DFT results

r2SCAN with HSE06 band edges run on Sb2O3 (Pccn), interstitial Cu finished: transition level above valence band (+3/+2) = 0.00 eV, transition level below conduction band (+3/+2) = 3.19 eV, transition level above valence band (+2/+1) = 0.74 eV, transition level below conduction band (+2/+1) = 2.45 eV, transition level above valence band (+1/-1) = 2.55 eV, transition level below conduction band (+1/-1) = 0.64 eV
HSE06 run on bixbyite indium oxide (Ia3̄, cubic), C_O-Hf_In pair (remark: C_O–Hf_In(+7) may not be converged; the host may rearrange around C_O–Hf_In(+5); C_O–Hf_In(+5) may not be converged) finished: transition level above valence band (+7/+5) = 1.01 eV, transition level below conduction band (+7/+5) = 1.59 eV
r2SCAN with HSE06 band edges run on rutile (titanium dioxide), Na_Ti (remark: further charges may be stable) finished: transition level above valence band (+1/-3) = 0.54 eV, transition level below conduction band (+1/-3) = 2.84 eV
HSE06 run on wurtzite gallium nitride, Nᵢ finished: transition level above valence band (+2/+1) = 0.35 eV, transition level below conduction band (+2/+1) = 2.85 eV, transition level above valence band (+1/0) = 2.00 eV, transition level below conduction band (+1/0) = 1.20 eV, transition level above valence band (0/-1) = 2.65 eV, transition level below conduction band (0/-1) = 0.55 eV
r2SCAN with HSE06 band edges run on VK₃O₃S (P2₁/m, monoclinic), Vac_O, Wyckoff position 4f (0.05, 0.52, 0.24) finished: transition level above valence band (+1/0) = 2.31 eV, transition level below conduction band (+1/0) = 2.03 eV
r2SCAN+rVV10 with HSE06 band edges run on Tl₂Rb₃I₅ (C2/m, monoclinic), O_I, direct coordinates 0 0 0.5, Wyckoff symbol 2c finished: transition level above valence band (+1/0) = 0.69 eV, transition level below conduction band (+1/0) = 3.11 eV, transition level above valence band (0/-1) = 1.01 eV, transition level below conduction band (0/-1) = 2.79 eV
r2SCAN with HSE06 band edges run on Ta₃LaO₉ (Pnma, orthorhombic), Ti_Ta, site at 0 0 0, multiplicity 4, Wyckoff letter a (remark: further charges may be stable) finished: transition level above valence band (-1/-2) = 3.97 eV, transition level below conduction band (-1/-2) = 0.33 eV
HSE06 run on ordered ZnTe₀.₁₂₅Se₀.₈₇₅ (F4̄3m, cubic), Teᵢ finished: transition level above valence band (+2/+1) = 0.39 eV, transition level below conduction band (+2/+1) = 1.69 eV
HSE06 run on tetragonal LaOF (P4/nmm), interstitial F (remark: further charges may be stable) finished: transition level above valence band (0/-1) = 0.69 eV, transition level below conduction band (0/-1) = 5.67 eV
HSE06 run on Rb2SbB3O8 (P21/c), F on O's site, site 4e at 0.05 0.65 0.71 finished: transition level above valence band (+1/-1) = 3.64 eV, transition level below conduction band (+1/-1) = 2.03 eV
DD-RSH-CAM run on Cu6Zn3As4S12 (R3), Al on Zn's site (remark: further charges may be stable) finished: transition level above valence band (+1/-1) = 1.19 eV, transition level below conduction band (+1/-1) = 0.76 eV
r2SCAN with HSE06 band edges run on ZnGa3ON3 (P1), N vacancy, site 1a at 0.15 0.33 0.44 (remark: further charges may be stable) finished: transition level above valence band (+3/+1) = 0.34 eV, transition level below conduction band (+3/+1) = 2.27 eV, transition level above valence band (+1/0) = 2.55 eV, transition level below conduction band (+1/0) = 0.06 eV
r2SCAN run on amorphous Hf2Si2O5N2, interstitial K, mean over sites (remark: the same calculation in HSE06 failed its lab check in oxides; a learned potential made the glass) finished: transition level above valence band (+1/0) = 2.93 eV
HSE06 run on TiAl₂MgO₆ (R3, rhombohedral), Ga_Ti (remark: further charges may be stable) finished: transition level above valence band (+1/0) = 0.36 eV, transition level below conduction band (+1/0) = 4.88 eV, transition level above valence band (0/-1) = 0.91 eV, transition level below conduction band (0/-1) = 4.33 eV
PBE0 run on wurtzite aluminum nitride, Li_Al-O_N pair finished: transition level above valence band (+1/0) = 0.90 eV, transition level above valence band (0/-1) = 1.61 eV
PBE0 run on α-quartz silica (P3₂21, trigonal), S_O-Sn_Si pair (remark: S_O–Sn_Si(+3) may not be converged) finished: transition level above valence band (+3/+1) = 1.46 eV
DD-RSH-CAM run on SbO(AsO4) (P212121), Sb on As's site finished: transition level above valence band (+1/0) = 2.44 eV, transition level below conduction band (+1/0) = 3.86 eV
HSE06 run on hexagonal boron nitride, Be_B-Mg_B pair (remark: Be_B–Mg_B(+2) can rearrange into a lower defect; the host may rearrange around Be_B–Mg_B(+1)) finished: transition level above valence band (+2/+1) = 0.23 eV, transition level below conduction band (+2/+1) = 5.32 eV
r2SCAN with HSE06 band edges run on HfInCuS₄ (Imma, orthorhombic), Nb_Hf finished: transition level above valence band (+1/0) = 0.88 eV, transition level below conduction band (+1/0) = 0.41 eV, transition level above valence band (0/-1) = 1.25 eV, transition level below conduction band (0/-1) = 0.04 eV
HSE06 run on cubic silver oxide (Pn3̄m, cubic), Sr_Ag (remark: further charges may be stable) finished: transition level above valence band (+1/0) = 0.99 eV, transition level below conduction band (+1/0) = 0.15 eV
r2SCAN+rVV10 with HSE06 band edges run on ordered ZnSnAs₁.₅P₀.₅ (C2, monoclinic), O_P (remark: further charges may be stable) finished: transition level above valence band (+1/-1) = 0.48 eV, transition level below conduction band (+1/-1) = 0.49 eV
DD-RSH-CAM run on BaGaBO₃F₂ (P6₃/m, hexagonal), V_O (remark: further charges may be stable) finished: transition level above valence band (+2/0) = 5.18 eV, transition level below conduction band (+2/0) = 4.50 eV
DD-RSH-CAM run on rhombohedral lanthanum aluminate, V_O (remark: further charges may be stable) finished: transition level above valence band (+2/+1) = 4.28 eV, transition level below conduction band (+2/+1) = 2.18 eV, transition level above valence band (+1/0) = 4.70 eV, transition level below conduction band (+1/0) = 1.76 eV
HSE06 run on 4H-silicon carbide, O_C-Nᵢ pair (remark: O_C–N_i(+1) can rearrange into a lower defect; O_C–N_i(0) can rearrange into a lower defect; O_C–N_i can rearrange into a lower defect) finished: transition level above valence band (+1/0) = 2.15 eV, transition level below conduction band (+1/0) = 0.99 eV
HSE06 run on In₂CaF₈ (C2/m, monoclinic), O_F, crystallographic position 8j, x/a = 0.14, y/b = 0.19, z/c = 0.32 (remark: further charges may be stable) finished: transition level above valence band (0/-1) = 4.00 eV, transition level below conduction band (0/-1) = 2.90 eV
HSE06 run on CaBi2O4 (C2/m), F on O's site, site 4i at 0.37 0 0.04 (remark: further charges may be stable) finished: transition level above valence band (+1/0) = 2.90 eV, transition level below conduction band (+1/0) = 0.02 eV
r2SCAN with HSE06 band edges run on antiperovskite Ca3BiN (Pm-3m), N vacancy (remark: further charges may be stable) finished: transition level above valence band (+2/+1) = 0.52 eV, transition level below conduction band (+2/+1) = 0.53 eV, transition level above valence band (+1/0) = 1.04 eV, transition level below conduction band (+1/0) = 0.01 eV
PBE0 run on cubic yttrium oxide (Ia3̄, cubic), Ge_Y-Si_Y pair finished: transition level above valence band (+3/+2) = 0.94 eV, transition level above valence band (+2/0) = 3.69 eV, transition level above valence band (0/-2) = 5.32 eV
r2SCAN+rVV10 with HSE06 band edges run on SrCaTeSe (R3m), Li on Sr's site (remark: further charges may be stable) finished: transition level above valence band (0/-1) = 0.38 eV, transition level below conduction band (0/-1) = 2.04 eV
HSE06 run on Hf₃Y₄O₁₂ (P1̄, triclinic), V_O, 2i Wyckoff site with reduced coordinates (0.33, 0.42, 0.53) (remark: further charges may be stable) finished: transition level above valence band (+2/+1) = 3.91 eV, transition level below conduction band (+2/+1) = 2.21 eV, transition level above valence band (+1/0) = 4.22 eV, transition level below conduction band (+1/0) = 1.89 eV
r2SCAN with HSE06 band edges run on CdCu₂GeSeS₃ (Cm, monoclinic), N_Se finished: transition level above valence band (0/-1) = 0.06 eV, transition level below conduction band (0/-1) = 1.35 eV
r2SCAN+rVV10 with HSE06 band edges run on CuYBaTe₃ (Cmcm, orthorhombic), Cu_Y (remark: further charges may be stable) finished: transition level above valence band (-1/-2) = 0.14 eV, transition level below conduction band (-1/-2) = 1.02 eV